formula, symmetry, theory, remark, result
ZrMo3Fe3Si6, Cmm2, DFT-PBE, not the ground state, total spin moment 6.41 μB/formula unit
Ba2ScIrO3, Cmcm, DFT-r2SCAN, -, magnetic moment 0.00 μB/formula unit
cubic LaMn7O12, -, DFT-HSE06, -, total spin moment 28.0 μB per formula unit
Sc3TaC2, R-3m, DFT-r2SCAN, -, net moment 0.00 μB/formula unit
FeNi9Li2, P4/mmm, DFT-PBEsol, another spin order may be lower, net moment 7.29 μB/formula unit
LaBi12Sc11O36, P1, DFT-r2SCAN, -, total magnetic moment 0.00 μB/formula unit
RuTaO4, Cmmm, DFT (LDA), -, net moment per formula unit 0.00 μB
Cs2LiGa3F12, R-3m, r²SCAN0, -, total magnetic moment 0.00 μB per formula unit